Calculated properties

Within HSE06+D3(BJ), trigonal Ti3SO5 (space group P31m, No. 157) is found to have a cell volume V of 119.0 Å³ and a number of atoms in the cell of 9. Within HSE06 hybrid DFT, chalcopyrite copper gallium diselenide (space group I-42d, No. 122) is found to have a cell volume V (Z = 4) of 354.7 Å³. ScAlBi2 (space group R-3m) was studied in PET-OMAD-S (machine-learned potential), where its cell volume V (hexagonal axes) equals 311.5 Å³ and its number of formula units Z equals 3. Y2C (space group R-3m) was studied in CHGNet 0.3.0 (machine-learned potential), where its cell volume V (hexagonal axes, 9 atoms) equals 213.4 Å³. PdPtTi2 (space group Pm) was studied in DFT (PBEsol), where its cell volume V (Z = 1) equals 60.37 Å³. Rh4As4Se3S (space group Cm) was studied in DFT (PBEsol), where its cell volume V equals 420.9 Å³ and its number of formula units Z equals 2. Within r2SCAN meta-GGA, orthorhombic SnCdPbTe3 (space group Imm2, No. 44) is found to have a cell volume V of 381.8 Å³ and a number of formula units Z of 2. monoclinic Ga2Ag3 (space group C2/m, No. 12) was studied in r2SCAN meta-GGA, where its cell volume V (Z = 2) equals 180.6 Å³ and its volume per atom equals 18.06 Å³. Zr2O3S (space group Pmm2) was studied in PET-OMat-S (machine-learned potential), where its cell volume V equals 203.2 Å³ and its number of atoms in the cell equals 12. Within MACE-MPA-0 (machine-learned potential), tetragonal IrB (iridium monoboride) (space group P4/nmm, No. 129) is found to have a cell volume V (Z = 2) of 44.09 Å³ and a volume per atom of 11.02 Å³. orthorhombic CdSc2 (space group Fmmm, No. 69) was studied in r2SCAN meta-GGA, where its cell volume V equals 275.8 Å³ and its number of formula units Z equals 4. orthorhombic BiLiSeTe (space group Pmn2_1, No. 31) was studied in DFT (PBEsol), where its cell volume V (8 atoms) equals 214.4 Å³. Within PET-MAD-S 1.6 (machine-learned potential), trigonal Zn2MgO3 (space group P3m1, No. 156) is found to have a cell volume V of 70.79 Å³, a number of formula units Z of 1 and a volume per atom of 11.80 Å³. orthorhombic BaGe (barium monogermanide) (space group Cmcm, No. 63) was studied in DFT (PBE), where its cell volume V equals 270.3 Å³, its number of formula units Z equals 4 and its volume per atom equals 33.78 Å³. ThIBr (space group P21/m) was studied in r2SCAN+rVV10, where its cell volume V equals 198.0 Å³ and its number of formula units Z equals 2. Within DFT (PBEsol), hexagonal CrNb2Ta2N5 (space group P-6m2, No. 187) is found to have a cell volume V of 101.6 Å³ and a number of formula units Z of 1. Within DFT (PBEsol), VNbC2 (space group C2/m) is found to have a cell volume V (Z = 6) of 238.3 Å³. tetragonal Au3Mo2Mg (space group P4/mmm, No. 123) was studied in DFT (PBEsol), where its cell volume V equals 96.60 Å³ and its number of atoms in the cell equals 6. Cu2ZnSiSe4 (space group Pmn21) was studied in DFT (PBEsol), where its cell volume V equals 333.4 Å³ and its number of formula units Z equals 2. tetragonal NiPt2W (space group I4/mmm, No. 139) was studied in rev-vdW-DF2, where its cell volume V (Z = 2) equals 113.1 Å³. Within HSE06 hybrid DFT, Mg3Al2N4 (space group C2/c) is found to have a cell volume V (Z = 4) of 386.6 Å³ and a volume per atom of 10.74 Å³. monoclinic Zr4PS5 (space group C2/m, No. 12) was studied in r2SCAN meta-GGA, where its cell volume V equals 423.6 Å³ and its number of atoms in the cell equals 20. monoclinic GaScO3 (space group C2/m, No. 12) was studied in DFT (PBEsol), where its cell volume V (Z = 4) equals 234.4 Å³. Within r2SCAN+rVV10, monoclinic Pb2LiSbTe4 (space group C2/m, No. 12) is found to have a cell volume V (16 atoms) of 497.6 Å³.